First-principles data

C2HfZr (P4/mmm) | PET-MAD-S 1.6 (machine-learned potential) | conventional cell volume 51.32 Å³ | number of formula units Z 1
AgCuAl2O4 (P-6m2) | r²SCAN | unit cell volume (8 atoms) 83.64 Å³
Cs3NaMo2O8 (P-3m1) | HSE | unit cell volume 294.7 Å³ | number of atoms in the cell 14
MgZnF4 (Cmmm) | DFT-LDA | conventional cell volume (12 atoms) 128.4 Å³